Computed values

[r2SCAN meta-GGA] Cs₂Rh₄SiAs₃ (space group Amm2, orthorhombic): cell volume = 482.6 Å³, number of atoms in the cell = 20, volume per atom = 24.13 Å³
[r2SCAN meta-GGA] NiPtInSb (space group P3m1, trigonal): cell volume = 149.8 Å³, number of formula units Z = 2
[rev-vdW-DF2] wolframite-type magnesium tungstate (space group P2/c, monoclinic): cell volume = 132.8 Å³, number of formula units Z = 2
[DFT (PBEsol)] SrLa2TaO6 (space group R-3): cell volume (hexagonal axes, 30 atoms) = 454.0 Å³